First-principles data

Formula	Symmetry	Theory	Remark	Result
CuAg₄F₆	P4/mnc, No. 128	r²SCAN	-	conduction-band density-of-states effective mass 0.34 m₀; effective DOS N_c (T = 300 K) 5.1e+18 cm⁻³; energy difference from the first conduction band to the next with the same spin 0.45 eV; exchange splitting between the conduction band minima of the two spin channels 0.19 eV; hole DOS effective mass 28 m₀; hole effective density of states (Nv) at room temperature 3.8e+21 cm⁻³
AlV₂C MAX phase	-	linear response in r2SCAN	-	electron-phonon coupling constant λ (r2SCAN) 0.35
SnF₄	P2₁/c, No. 14	r2SCAN + SOC	-	magnitude of the valence-band spin splitting 0.00 meV; VB spin-splitting coefficient α 0.00 eV Å; SOC-induced conduction-band spin splitting 0.00 meV; spin-splitting parameter α of the conduction band 0.00 eV Å
Nb₂GaC(0001) [P6₃/mmc] on a Ge₂Sb₂Te₅(0001) [P-3m1] substrate	-	r2SCAN+rVV10	this method failed a lab check: work of separation	work of separation W_sep 2.52 J/m2